Calculated properties

Compound	Space group	Functional	Result
SnZnRhCo	No. 216	r²SCAN	states at the Fermi level per eV per atom of its element (Co 3d) 0.36; states at the Fermi level per eV per atom of its element (Rh 4d) 0.31; states at the Fermi level per eV per atom of its element (Zn 3d) 0.011; states at the Fermi level per eV per atom of its element (Sn 5s) 0.022; states at the Fermi level per eV per atom of its element (Sn 5p) 0.23
Al5Rh6Fe	No. 65	r²SCAN	states at the Fermi level per eV per atom of its element (Fe 3d) 0.66; states at the Fermi level per eV per atom of its element (Rh 4d) 0.27; states at the Fermi level per eV per atom of its element (Al 3p) 0.097
In3Cu2RhLa3	No. 189	r²SCAN	states at the Fermi level per eV per atom of its element (La 5d) 1.11; states at the Fermi level per eV per atom of its element (La 4f) 0.12; states at the Fermi level per eV per atom of its element (Rh 4d) 0.63; states at the Fermi level per eV per atom of its element (Cu 3d) 0.085; states at the Fermi level per eV per atom of its element (In 5s) 0.028; states at the Fermi level per eV per atom of its element (In 5p) 0.69
Ir3RuNi3	No. 176	r²SCAN	states at the Fermi level per eV per atom of its element (Ni 3d) 1.25; states at the Fermi level per eV per atom of its element (Ru 4d) 1.05; states at the Fermi level per eV per atom of its element (Ir 5d) 1.00
La4Cu2N	I4/mmm	r²SCAN	states at the Fermi level per eV per atom of its element (La 5d) 1.19; states at the Fermi level per eV per atom of its element (La 4f) 0.092; states at the Fermi level per eV per atom of its element (Cu 3d) 0.097; states at the Fermi level per eV per atom of its element (N 2p) 0.072
Ga11Zn	No. 191	r²SCAN	states at the Fermi level per eV per atom of its element (Zn 3d) 0.008; states at the Fermi level per eV per atom of its element (Ga 4s) 0.11; states at the Fermi level per eV per atom of its element (Ga 4p) 0.26
YCo3Ga2	P6/mmm	r²SCAN	states at the Fermi level per eV per atom of its element (Y 4d) 0.37; states at the Fermi level per eV per atom of its element (Co 3d) 0.70; states at the Fermi level per eV per atom of its element (Ga 4s) 0.020; states at the Fermi level per eV per atom of its element (Ga 4p) 0.24
Zr2TiZn6	P6/mmm	r²SCAN	states at the Fermi level per eV per atom of its element (Zr 4d) 1.60; states at the Fermi level per eV per atom of its element (Ti 3d) 1.47; states at the Fermi level per eV per atom of its element (Zn 3d) 0.022
Y2PdAl6Si4	R-3m	r²SCAN	states at the Fermi level per eV per atom of its element (Y 4d) 0.43; states at the Fermi level per eV per atom of its element (Pd 4d) 0.063; states at the Fermi level per eV per atom of its element (Al 3p) 0.14; states at the Fermi level per eV per atom of its element (Si 3p) 0.12
Ag2RhBa2	No. 12	r²SCAN	states at the Fermi level per eV per atom of its element (Ba 5d) 0.54; states at the Fermi level per eV per atom of its element (Rh 4d) 0.42; states at the Fermi level per eV per atom of its element (Ag 4d) 0.039
HfSc2Sr3As6	No. 12	r²SCAN+rVV10	states at the Fermi level per eV per atom of its element (Sr 4d) 0.21; states at the Fermi level per eV per atom of its element (Sc 3d) 0.17; states at the Fermi level per eV per atom of its element (Hf 5d) 0.15; states at the Fermi level per eV per atom of its element (As 4s) 0.006; states at the Fermi level per eV per atom of its element (As 4p) 0.59
Mg4Pd2In5	P2/m	r²SCAN	states at the Fermi level per eV per atom of its element (Pd 4d) 0.13; states at the Fermi level per eV per atom of its element (In 5s) 0.087; states at the Fermi level per eV per atom of its element (In 5p) 0.42
Pt2Rh3Nb3	No. 47	r²SCAN	states at the Fermi level per eV per atom of its element (Nb 4d) 0.66; states at the Fermi level per eV per atom of its element (Rh 4d) 0.52; states at the Fermi level per eV per atom of its element (Pt 5d) 0.28
Al4PtPd3	No. 146	r²SCAN	states at the Fermi level per eV per atom of its element (Pd 4d) 0.12; states at the Fermi level per eV per atom of its element (Pt 5d) 0.17; states at the Fermi level per eV per atom of its element (Al 3p) 0.23
Ni12Gd2As7	No. 174	r²SCAN	states at the Fermi level per eV per atom of its element (Gd 5d) 0.46; states at the Fermi level per eV per atom of its element (Gd 4f) 0.029; states at the Fermi level per eV per atom of its element (Ni 3d) 0.59; states at the Fermi level per eV per atom of its element (As 4s) 0.023; states at the Fermi level per eV per atom of its element (As 4p) 0.29
In3Cr2Sc4C3	No. 15	r²SCAN	states at the Fermi level per eV per atom of its element (Sc 3d) 0.23; states at the Fermi level per eV per atom of its element (Cr 3d) 0.63; states at the Fermi level per eV per atom of its element (In 5s) 0.063; states at the Fermi level per eV per atom of its element (In 5p) 0.29; states at the Fermi level per eV per atom of its element (C 2p) 0.14